Calculated properties

| Crystal | Symmetry | Theory | Result |
|---|---|---|---|
| YAg(SO$_{4}$)$_{2}$ | R$\bar{3}$, #148 | r²SCAN | quadrupole coupling size (S) 5.46 MHz; highest NQR line (S) 2.73 MHz |
| sodium dithionate | P$\bar{3}$1m, #162 | r²SCAN | quadrupole coupling size (S) 1.78 MHz; highest NQR line (S) 0.892 MHz; field gradient Vzz (O) 12.7 ×10²¹ V/m²; field gradient's asymmetry (O) 0.23; quadrupole coupling size (O) 7.85 MHz; highest NQR line (O) 2.33 MHz |
| YbCuGe | P6$_{3}$/mmc, #194 | r²SCAN | quadrupole coupling size (Ge) 10.9 MHz; highest NQR line (Ge) 1.82 MHz |
| Pd2HfSb | P4/mmm | r²SCAN | quadrupole coupling size (Hf) 299 MHz; highest NQR line (Hf) 64.1 MHz; field gradient Vzz (Sb) -28.0 ×10²¹ V/m²; field gradient's asymmetry (Sb) 0.00; quadrupole coupling size (Sb) 368 MHz; highest NQR line (Sb) 110 MHz |
| Ta$_{2}$V$_{3}$Ru | R$\bar{3}$m, #166 | r²SCAN | quadrupole coupling size (V) 1.51 MHz; highest NQR line (V) 0.307 MHz; field gradient Vzz (Ru) 0.86 ×10²¹ V/m²; field gradient's asymmetry (Ru) 0.00; quadrupole coupling size (Ru) 9.58 MHz; highest NQR line (Ru) 2.87 MHz |
| Sc2Ni3CuSi4 | P-4m2 | r²SCAN | quadrupole coupling size (Cu) 3.03 MHz; highest NQR line (Cu) 1.51 MHz |
| BaRu$_{2}$Al$_{9}$ | P6/mmm, #191 | r²SCAN | quadrupole coupling size (Ru) 21.8 MHz; highest NQR line (Ru) 6.55 MHz |
| ZrTi$_{2}$N$_{4}$ | Cmcm, #63 | r²SCAN | quadrupole coupling size (Ti) 6.12 MHz; highest NQR line (Ti) 1.27 MHz |
| BaSrMnTe3 | Cmcm | r²SCAN+rVV10 | quadrupole coupling size (Sr) 8.08 MHz; highest NQR line (Sr) 1.28 MHz; field gradient Vzz (Mn) -2.40 ×10²¹ V/m²; field gradient's asymmetry (Mn) 0.60; quadrupole coupling size (Mn) 19.1 MHz; highest NQR line (Mn) 5.40 MHz |
| TiCu$_{3}$Ga | Cmcm, #63 | r²SCAN | quadrupole coupling size (Ga) 16.8 MHz; highest NQR line (Ga) 8.53 MHz |
| EuAuAl | Pnma, #62 | r²SCAN | quadrupole coupling size (Al) 3.24 MHz; highest NQR line (Al) 0.893 MHz |
| Ba$_{3}$SrCa$_{2}$S$_{6}$ | C2/m, #12 | r²SCAN+rVV10 | quadrupole coupling size (Ca) 0.527 MHz; highest NQR line (Ca) 0.113 MHz |
| V$_{4}$Ge$_{2}$N | Pbam, #55 | r²SCAN | quadrupole coupling size (N) 0.332 MHz; highest NQR line (N) 0.262 MHz |
| GaNb2F11 | Ibam | r²SCAN | quadrupole coupling size (Nb) 135 MHz; highest NQR line (Nb) 21.5 MHz |
| C4H9NOS2 | P-1 | r²SCAN+rVV10 | quadrupole coupling size (N) 6.40 MHz; highest NQR line (N) 5.90 MHz |
| RbCu$_{2}$MnCl$_{8}$ | P$\bar{1}$, #2 | r²SCAN+U+rVV10 | quadrupole coupling size (Cu) 97.3 MHz; highest NQR line (Cu) 54.0 MHz; field gradient Vzz (Mn) -4.38 ×10²¹ V/m²; field gradient's asymmetry (Mn) 0.20; quadrupole coupling size (Mn) 34.9 MHz; highest NQR line (Mn) 10.4 MHz |